First-principles data

## orthorhombic W3NbSi8 [Pmmm]
AM05 results
cell volume (Z = 1): 162.7 Å³
volume per atom: 13.56 Å³

## tetragonal Ru4VSc3 [P4/mmm]
PET-OMat-S (machine-learned potential) results
unit cell volume: 126.1 Å³
number of atoms in the cell: 8